Task: estimate the r²SCAN result for SrMgZn₂Ga₂ (P3̄m1) (on the lattice of SrMgAg2Ga2).
Answer: average nearest-neighbor distance 2.804 Å and average of the 7 shortest interatomic distances from the Zn site 2.816 Å

Q: What does r²SCAN+U shifted to the HSE06 gap give for yttrium ferroborate (YFe₃(BO₃)₄) (P3₁21)?
A: The long-wavelength refractive index is 1.92, the clamped-ion dielectric permittivity ε(∞) is 3.70, the refractive index at a wavelength of 589 nm is 1.98, the optical birefringence (λ → ∞) is 0.079, the optical birefringence at 589 nm is 0.088 and the Abbe value is 22.

Task: estimate the r²SCAN result for Y₄AlGe₃ (Pmm2).
Answer: stiffness coefficient c11 157 GPa, stiffness coefficient c12 61.6 GPa, stiffness coefficient c13 23.4 GPa, stiffness coefficient c22 145 GPa, stiffness coefficient c23 39.8 GPa and stiffness coefficient c33 179 GPa

Q: What does r²SCAN give for Ba2AlTaS6 (R-3m) (remark: has imaginary modes; without LO-TO splitting)?
A: The highest phonon wavenumber at q = 0 (without LO–TO splitting) is 445 cm-1.